- Ba (Im-3m, cubic): rev-vdW-DF2 unit-cell volume (2 atoms) 118.4 Å³
- β-Ge3N4 (P63/m): LDA unit-cell volume (14 atoms) 171.6 Å³
- RbVF4·2H2O (C2/c): r²SCAN+U unit-cell volume (Z = 4) 563.5 Å³
- Pt3Ir3GeSi2 (P-62m): HSE06 unit-cell volume (Z = 1) 129.6 Å³
- Cs$_{2}$NiIClBr$_{2}$ (Pm, monoclinic): PBEsol unit-cell volume (Z = 1) 280.5 Å³
- AuGaTe$_{4}$ (C2/m, monoclinic): r²SCAN+rVV10 unit-cell volume (12 atoms) 320.5 Å³
- Pd$_{7}$CuAs$_{2}$ (I4/mmm, tetragonal): r2SCAN unit-cell volume 313.8 Å³, number of atoms in the cell 20, volume per atom 15.69 Å³
- Sr$_{2}$ZrTiO$_{6}$ (P4mm, tetragonal): PBEsol unit-cell volume (10 atoms) 130.7 Å³
- NiP$_{4}$ (C2/m, monoclinic): r2SCAN unit-cell volume (10 atoms) 155.1 Å³, volume per atom 15.51 Å³
- RaSr4Cl10 (R-3m): r²SCAN+rVV10 unit-cell volume (hexagonal axes, Z = 3) 1320 Å³, volume per atom 29.33 Å³
- WO3 (P4/nmm): r2SCAN unit-cell volume (Z = 2) 111.4 Å³
- Ga2Al2NP3 (Cm): HSE12s unit-cell volume (16 atoms) 278.9 Å³
- BaGd (Pm-3m, cubic): SevenNet-0 (machine-learned potential) unit-cell volume 91.58 Å³, number of atoms in the cell 2
- YHfZr6Cu4 (I4mm): HSE06 unit-cell volume (24 atoms) 479.3 Å³
- KLiNb$_{2}$O$_{6}$ (P4mm, tetragonal): HSE06+D3 unit-cell volume 124.5 Å³, number of atoms in the cell 10, volume per atom 12.45 Å³
- Hf2Zr3TaCu2 (I4mm): PBEsol unit-cell volume (16 atoms) 300.4 Å³